Task: estimate the DFT-r2SCAN result for TeTi5 (Cmmm, #65).
Answer: G 39.8 GPa, E 106 GPa, Poisson's ratio (μ) 0.33, ρ 5.69 g/cm^3, modulus of hydrostatic compression 107 GPa and A^U 8.4

Q: What does DFT-r2SCAN give for B6IrMo2 (Cmcm, #63)?
A: The G is 242 GPa and the E is 576 GPa.

Task: estimate the DFT-r2SCAN result for CaLaAgAu (F-43m).
Answer: G 21.3 GPa, E 57.0 GPa, Poisson's ratio (μ) 0.34, ρ 7.83 g/cm^3, modulus of hydrostatic compression 59.0 GPa and A^U 0.03

Task: estimate the DFT-r2SCAN result for HfTi2Ni4Sb4 (I-42m).
Answer: G 69.0 GPa, E 175 GPa, Poisson's ratio (μ) 0.27, ρ 8.00 g/cm^3, modulus of hydrostatic compression 124 GPa and A^U 0.01

Task: estimate the DFT-r2SCAN result for AlB2Fe5 (I4/mcm, #140).
Answer: G 109 GPa and E 270 GPa

Q: What does DFT-r2SCAN give for FeRuY (Imma, #74)?
A: The G is 44.9 GPa, the E is 121 GPa, the Poisson's ratio (μ) is 0.35, the ρ is 7.87 g/cm^3, the modulus of hydrostatic compression is 130 GPa and the A^U is 0.46.

Q: What does DFT-r2SCAN give for Co2MnGa (P4/mmm)?
A: The G is 94.3 GPa, the E is 242 GPa, the Poisson's ratio (μ) is 0.28, the ρ is 8.75 g/cm^3, the modulus of hydrostatic compression is 185 GPa and the A^U is 1.3.

Task: estimate the DFT-PBEsol result for C2TaU (R-3m, #166).
Answer: G 146 GPa and E 370 GPa

Q: What does DFT-r2SCAN give for BaMg6Si2 (P4/mmm)?
A: The G is 35.5 GPa, the E is 84.8 GPa, the Poisson's ratio (μ) is 0.19, the ρ is 2.67 g/cm^3, the modulus of hydrostatic compression is 46.1 GPa and the A^U is 0.26.

Q: What does r²SCAN+rVV10 give for Na6O24ScSi6Ta3 (P1, #1)?
A: The G is 63 GPa and the E is 158 GPa.

Q: What does r²SCAN+rVV10 give for GaGeSe3 (P-31m, #162)?
A: The G is 17.4 GPa, the E is 44.9 GPa, the Poisson's ratio (μ) is 0.29, the ρ is 5.30 g/cm^3, the modulus of hydrostatic compression is 27.0 GPa and the A^U is 7.2.

Q: What does r²SCAN+rVV10 give for CaInP (P4/nmm)?
A: The G is 29.2 GPa, the E is 72.4 GPa, the Poisson's ratio (μ) is 0.24, the ρ is 4.05 g/cm^3, the modulus of hydrostatic compression is 46.5 GPa and the A^U is 0.43.